DFT results

At the r2SCAN+rVV10 level, Sr$_6$N$_2$Te$_3$ (space group R$\bar{3}$c) shows a square root of the per-axis mean-square displacement (MSD) of Sr at 298 K of 0.103 Å, a square root of the per-axis mean-square displacement (MSD) of N at 298 K of 0.096 Å and a square root of the per-axis mean-square displacement (MSD) of Te at 298 K of 0.101 Å.

At the DFT-r2SCAN level, Rh$_2$VTi$_3$ (space group P4/mmm) shows a closest Ti–Rh contact distance of 2.65 Å and a closest Ti–V contact distance of 2.68 Å.

At the r2SCAN + spin-orbit coupling level, hole transport in Sr$_3$BO$_3$As (space group P6$_3$/mmc) shows a (S²σ/τ)_max at room temperature of 28 ×10¹⁰ W/(m K² s) and a (S²σ/τ)_max at T = 600 K of 37 ×10¹⁰ W/(m K² s).

According to r2SCAN + spin-orbit coupling, conduction electrons in NaKS$_2$O$_7$ (space group P$\bar{1}$) has a thermoelectric power at 900 K and a carrier density of 1e+18 cm⁻³ of -569 uV/K, a thermoelectric power at 900 K and a carrier density of 1e+19 cm⁻³ of -372 uV/K and a thermoelectric power at 900 K and a carrier density of 1e+20 cm⁻³ of -185 uV/K.